DFT results

r2SCAN predicts that rhombohedral ScSbO2 (space group #166) has a unit cell volume (hexagonal axes) of 181.7 Å³ and a number of atoms in the cell of 12. r2SCAN+D3(BJ) predicts that TaNbP2O10 (space group Amm2) has a unit cell volume (28 atoms) of 374.0 Å³. r2SCAN predicts that cubic Pd3Zr (space group #221) has a cell volume V (4 atoms) of 63.92 Å³. PBEsol predicts that ZrNi3Ge4 (space group Pm) has a volume of the unit cell of 116.6 Å³ and a number of atoms in the cell of 8. PET-OMat-S (machine-learned potential) predicts that tetragonal CdPt5As (space group #123) has a volume of the unit cell of 117.5 Å³ and a number of atoms in the cell of 7. r2SCAN gives Rh5Ga4Al (space group P4/mmm) a cell volume of 134.7 Å³ and a number of atoms in the cell of 10. LDA predicts that cubic calcium selenide (space group #225) has a unit cell volume (Z = 4) of 195.4 Å³. r2SCAN+rVV10 predicts that tetragonal Os2RaB2 (space group #139) has a cell volume (Z = 2) of 188.8 Å³.